DFT results

Compound	Symmetry	Case	Theory	Result
tetragonal strontium chromium oxide (Sr$_{3}$Cr$_{2}$O$_{6}$)	I4/mmm	-	r²SCAN+U	Sr-4d N(E$_{F}$) per eV per Sr atom 0.006; Cr-3d N(E$_{F}$) per eV per Cr atom 0.053; O-2p N(E$_{F}$) per eV per O atom 0.011
cubic AlP (110) with a tetragonal ZnF$_{2}$ (110) overlayer	-	-	r²SCAN+rVV10 with HSE06 band edges	valence-band edge of ZnF$_{2}$ above that of AlP -3.57 eV; conduction-band edge of ZnF$_{2}$ above that of AlP 0.314 eV
Y3Pt4Sn4	Immm	-	r2SCAN meta-GGA	bare conduction-electron plasma energy E$_{p}$ 3.75 eV; smallest eigenvalue of the unscreened plasma frequency tensor 2.40 eV; lowest plasmon energy 11.59 eV; opaque-surface solar absorptance α$_{sol}$ 46 %; visible light transmittance of a 10 nm film 31 %; spectral width of the hyperbolic regime 0.00 eV
orthorhombic potassium gallium hydride (KGaH$_{4}$)	Pnma	electron self-trapping	r2SCAN meta-GGA	trapping energy E$_{trap}$ 0.67 eV; energy level below the conduction band minimum 2.83 eV; lattice distortion energy 2.16 eV